Fe₂Ni₃O₈Zn (Cm, No. 8) / r2SCAN meta-GGA / unit-cell volume: 280.8 Å³ / number of atoms in the cell: 28
ScVZn₂ (P4/mmm, No. 123) / DFT (PBEsol) / unit-cell volume: 62.82 Å³ / number of formula units Z: 1 / volume per atom: 15.70 Å³